First-principles data

formula & space group & method & result \\
\hline
CdRbCs$_2$F$_6$ & C2/m & DFT (r2SCAN) & unit cell volume 424.7 Å³; number of atoms in the cell 20 \\
Ti$_3$ZnN$_2$ & P$\bar{3}$m1 & DFT (r2SCAN) & unit cell volume (Z = 1) 70.74 Å³ \\
Be2Si & Fm-3m & DFT (PBE) & unit cell volume (Z = 4) 147.5 Å³ \\
CdPtPd$_2$ & Cmmm & DFT (r2SCAN) & unit cell volume (Z = 2) 126.8 Å³ \\
NiMnSi & Pnma & DFT (PBEsol) & unit cell volume (12 atoms) 137.9 Å³ \\
CuMgCa & P4/nmm & PET-OMat-S (machine-learned potential) & unit cell volume 139.2 Å³; number of atoms in the cell 6 \\
Li2CdGe & P-3m1 & DFT (r2SCAN) & unit cell volume 147.8 Å³; number of atoms in the cell 8 \\
Au3TaSe4 & P-43m & PET-OMat-S (machine-learned potential) & unit cell volume (8 atoms) 239.2 Å³; volume per atom 29.91 Å³ \\
stannite copper zinc silicon selenide & - & DFT (r2SCAN) & unit cell volume 337.9 Å³; number of formula units Z 2 \\
CuCsS$_2$ & Cmcm & DFT (r2SCAN) & unit cell volume 565.6 Å³; number of atoms in the cell 16 \\
Al$_2$Ga$_3$Y & P$\bar{3}$m1 & DFT (PBEsol) & unit cell volume 109.1 Å³; number of atoms in the cell 6 \\
carbon diselenide & Pnma & r2SCAN+rVV10 & unit cell volume (12 atoms) 343.3 Å³ \\
VSrSb$_2$ & R$\bar{3}$m & DFT (PBEsol) & unit cell volume (hexagonal axes) 316.6 Å³; number of formula units Z 3 \\
vacancy-ordered double perovskite cesium hexabromotellurate(IV) & Fm$\bar{3}$m & DFT (PBEsol) & unit cell volume 1285 Å³; number of atoms in the cell 36 \\
WGeSiO$_6$ & P2 & DFT (PBEsol) & unit cell volume 142.4 Å³; number of formula units Z 1 \\
Cu2PdSn & Fm-3m & DFT (PBEsol) & unit cell volume (Z = 4) 231.6 Å³ \\
GaInSe$_2$ & Pm & PBE+D3(BJ) & unit cell volume 214.0 Å³; number of formula units Z 2 \\
Mg2TiIr5B2 & P4/mbm & DFT (r2SCAN) & unit cell volume (Z = 2) 263.4 Å³; volume per atom 13.17 Å³ \\
Sc2SbTe & Pmma & r2SCAN+rVV10 & unit cell volume 204.3 Å³; number of atoms in the cell 8; volume per atom 25.54 Å³ \\
AlMn$_2$CuO$_6$ & C2/m & r2SCAN+U & unit cell volume 237.2 Å³; number of atoms in the cell 20; volume per atom 11.86 Å³ \\
Sc3Ga2N5 & C2/m & DFT (PBEsol) & unit cell volume 210.7 Å³; number of formula units Z 2 \\
MoTa$_5$N$_6$ & Imm2 & DFT (r2SCAN) & unit cell volume 270.5 Å³; number of formula units Z 2 \\
AlInSc$_3$N$_5$ & Imm2 & DFT (r2SCAN) & unit cell volume 222.6 Å³; number of atoms in the cell 20 \\
BiCuLi$_2$S$_4$ & I$\bar{4}$2m & DFT (PBEsol) & unit cell volume (Z = 2) 335.6 Å³ \\
ZnSrP & C2/m & DFT (r2SCAN) & unit cell volume 283.8 Å³; number of atoms in the cell 12 \\
MgZnSe2 & R3m & DFT (PBE) & unit cell volume (hexagonal axes) 303.2 Å³; number of atoms in the cell 12 \\
GaB$_3$N$_2$P$_2$ & Cm & DFT (r2SCAN) & unit cell volume (32 atoms) 354.4 Å³ \\
CaSb & P6$_3$/mmc & TM & unit cell volume 126.8 Å³; number of formula units Z 2; volume per atom 31.69 Å³ \\
Ta3TeIBr6 & P3m1 & r2SCAN+rVV10 & unit cell volume (Z = 1) 307.4 Å³ \\
PtIn2 & Fm-3m & WC & unit cell volume 263.5 Å³; number of formula units Z 4; volume per atom 21.96 Å³ \\
CO2 & P3121 & r2SCAN+D3(BJ)-ATM & unit cell volume 63.78 Å³; number of formula units Z 3 \\
AlAu & P6$_3$/mmc & vdW-DF2 & unit cell volume 83.16 Å³; number of atoms in the cell 4 \\